DFT results

Ti2NiAs (space group P21/m) / DFT (r2SCAN) / average interband dielectric loss factor ε″ over the 800–2500 nm band: 35
orthorhombic YMgSi₂ (space group Pnma) / DFT (r2SCAN) / average interband dielectric loss factor ε″ over the 800–2500 nm band: 31
tetragonal AgAuZn₂ (space group P4/mmm) / DFT (r2SCAN) / average interband dielectric loss factor ε″ over the 800–2500 nm band: 12
orthorhombic Ca₆PdIn₅ (space group Immm) / DFT (r2SCAN) / average interband dielectric loss factor ε″ over the 800–2500 nm band: 19
monoclinic Ba₂In₂Sn₂As (space group C2/m) / DFT (r2SCAN) / average interband dielectric loss factor ε″ over the 800–2500 nm band: 22
Eu3Cu2Zn2P4 (space group P-3m1) / DFT (r2SCAN) / average interband dielectric loss factor ε″ over the 800–2500 nm band: 7.1
rhombohedral Pd₄Cu₃ (space group R-3m) / DFT (r2SCAN) / average interband dielectric loss factor ε″ over the 800–2500 nm band: 47
monoclinic Tl₂RhF₈ (space group C2/m) / DFT (r2SCAN) / average interband dielectric loss factor ε″ over the 800–2500 nm band: 3.4
tetragonal Pa₂RhC₂ (space group I4/mmm) / DFT (r2SCAN) / average interband dielectric loss factor ε″ over the 800–2500 nm band: 18
trigonal Ca₂AgAu₆ (space group P-3m1) / DFT (r2SCAN) / average interband dielectric loss factor ε″ over the 800–2500 nm band: 39
tetragonal SrCuAlGe₂ (space group I-4m2) / DFT (r2SCAN) / average interband dielectric loss factor ε″ over the 800–2500 nm band: 18
trigonal Ti₂Ni₄Cu₃ (space group P-3m1) / DFT (r2SCAN) / average interband dielectric loss factor ε″ over the 800–2500 nm band: 51